Computed values

According to HSE06 hybrid DFT, Cs2TaOBr5 [No. 107] (under 4.5 GPa) has a computed smallest direct gap of 2.771 eV.

At the r2SCAN meta-GGA level, Cs4Mg3Br4Cl6 [No. 64] (temperature: 300) shows a lattice thermal conductivity along c at 300 K by the Boltzmann equation in r2SCAN of 0.40 W/(m K).

At the r2SCAN+rVV10 level, CaAg2SiTe4 [No. 121] shows a computed least direct gap with spin-orbit coupling of 1.47 eV.

At the optB88-vdW level, Pt2CuAl5 [No. 6] (remark: doubtful: it includes the strain energy of another functional's geometry) shows a formation energy of -0.52 eV/atom.

At the r2SCAN+SOC level, Mg6Ir2Ag [P-3m1] shows a density of states within about 0.2 eV of the Fermi level of 0.401 states/eV per atom.

According to r2SCAN meta-GGA, Zn4Ga5Al3O16 [No. 51] has a formation energy of -2.33 eV/atom.

According to r2SCAN+rVV10, cubic SrO(100)/ferroelectric orthorhombic HfO2(100) has a work of separation of 1.42 J/m², a shortest distance across of 2.14 Å and an interface dipole of -3.17 eV.

According to HSE06 hybrid DFT, HfTiNb2Ge2 [No. 107] (remark: doubtful: it includes the strain energy of another functional's geometry) has a formation energy of -0.66 eV/atom.

At the r2SCAN meta-GGA level, Ni2Pt6B [No. 225] shows a net magnetic moment of 0.00 μB/atom.

According to r2SCAN+rVV10, C18H14O3 [No. 2] has a mean Bader charge (C) of 0.15 e, a mean Bader charge (H) of 0.05 e and a mean Bader charge (O) of -1.16 e.

At the r2SCAN+rVV10 level, CsCeGaSe4 [P21/m] shows a net magnetic moment of 0.00 μB/atom.

At the r2SCAN meta-GGA level, W2Ru3Ir3 [Pm] shows a reflectance (450 nm) of 62 %, a reflectance (550 nm) of 61 %, a reflectance (633 nm) of 58 % and a reflectance (650 nm) of 58 %.

At the r2SCAN meta-GGA level, the (10-10) surface plane of PtHg [No. 191] shows a surface energy of 0.96 J/m2.

According to r2SCAN+rVV10 with HSE06 band edges, Rh(111) on ScPO4(100) (zircon structure) has an electron barrier of 2.49 eV.

At the r2SCAN meta-GGA level, Y4GaN3 [No. 194] shows an absorption of a small sphere in water (400 to 700 nm) of 23 μm²/μm³ and an absorption of a small sphere in water (700 to 1350 nm) of 11 μm²/μm³.

According to HSE06 hybrid DFT, marcasite-type iron diselenide (biaxially strained by +2% in the (010) plane) has a computed smallest direct gap of 2.132 eV.

According to r2SCAN meta-GGA, Y4Ga2O9 [P21/c] has an electron density of states mass of 0.49 m_e, an effective density of conduction states at 300 K of 8.6e+18 per cm³, a distance to the next conduction band of 0.85 eV, a hole mass of 2.0 m_e, a hole density of states mass of 3.2 m_e and an effective density of valence states at 300 K of 1.4e+20 per cm³.

At the DFT (PBEsol) level, Lu2WMo [P4mm] shows a phonon-limited resistivity at 300 K of 23.2 μΩ cm.

According to r2SCAN meta-GGA, Ni5Cu2Zn2 [P-1] has a states at the Fermi level per eV per atom of its element (Ni 3d) of 1.28, a states at the Fermi level per eV per atom of its element (Cu 3d) of 0.19 and a states at the Fermi level per eV per atom of its element (Zn 3d) of 0.009.

According to r2SCAN+rVV10, Hg2CdTe2Se [No. 36] has a mean Bader basin volume (Hg) of 29.0 Å³, a mean Bader basin volume (Cd) of 23.7 Å³, a mean Bader basin volume (Te) of 40.2 Å³ and a mean Bader basin volume (Se) of 33.4 Å³.

According to DFT (PBEsol), the (100) surface plane of Mg8In3 [No. 12] (14.4 Å thick film) has a density of states within about 0.2 eV of the Fermi level of 0.437 states/eV per atom.

According to r2SCAN meta-GGA, K3TaO4 [No. 121] has a nearest neighbours (Ta–O) of 1.86 Å and a nearest neighbours (K–O) of 2.62 Å.

At the r2SCAN+rVV10 level, amorphous hafnium zirconium zinc oxide (Hf0.67Zr0.25Zn0.08O1.92) (remark: a learned potential made the glass) shows an electronic dielectric constant of 4.42 and a static dielectric constant of 21.8.

At the r2SCAN meta-GGA level, CaF2-type nickel disilicide (at 300 kelvin) shows a median free path (heat carriers) of 30 nm, a median speed (heat carriers) of 3.9 km/s and a median lifetime (heat carriers) of 7.1 ps.

According to r2SCAN meta-GGA, V6Ga7 [Cm] has a plasma frequency of 1.18 eV, a rms Fermi velocity of 1.27 ×10⁵ m/s, a resistivity times mean free path of 50.4 ×10⁻¹⁶ Ω m², a lowest plasma frequency of 0.94 eV, a highest plasma frequency of 1.53 eV and a resistivity times mean free path along best axis of 33.8 ×10⁻¹⁶ Ω m².

At the vdW-DF-C09 level, the B(P) defect in BaPdP [No. 198] (1 of 16 replaced) (remark: doubtful: it includes the strain energy of another functional's geometry) shows a substitution energy of 2.21 eV.

At the r2SCAN meta-GGA level, Y2Fe2Si2C [No. 12] shows a percent change of axes for 1 percent of volume (a) of 0.38, a percent change of axes for 1 percent of volume (b) of 0.25 and a percent change of axes for 1 percent of volume (c) of 0.36.

According to r2SCAN meta-GGA, Ba2CaPd3O6 [No. 69] has a mean on site force constant (Ba) of 73 N/m, a mean on site force constant (Ca) of 159 N/m, a mean on site force constant (Pd) of 360 N/m and a mean on site force constant (O) of 164 N/m.

At the r2SCAN with HSE06 band edges level, the H(i) defect in CaB2C2 [No. 140] (growth conditions giving the lowest defect formation energy) shows a formation energy with Fermi level in mid gap of 1.04 eV.

According to r2SCAN meta-GGA, ordered Ba0.5Ca0.5Ag [No. 123] has a states at the Fermi level of 0.68 per eV per atom.

According to r2SCAN meta-GGA, Mo4Rh3Pt2 [No. 12] has a states at Fermi level with spin-orbit coupling of 0.71 per eV per atom.

According to r2SCAN meta-GGA, YSc2HfAs4 [P2/m] has a unscreened plasma energy of free electrons of 4.01 eV, a lowest plasmon of 17.54 eV, a sunlight absorbed by an opaque piece of 59 %, a daylight through a 10 nm film of 35 %, a width of hyperbolic range of 0.00 eV and a mean interband ε2 from 800 to 2500 nm of 6.2.